Computed values

ordered Sn0.875Ge0.125O2 in Immm, (110) facet / r²SCAN / surface formation energy 1.38 J/m^2
K3DyAs2S8 in C2/c / HSE06+D3 / calculated density 3.19 g cm⁻³ / E_hull (compound itself excluded from the hull) 3 meV/atom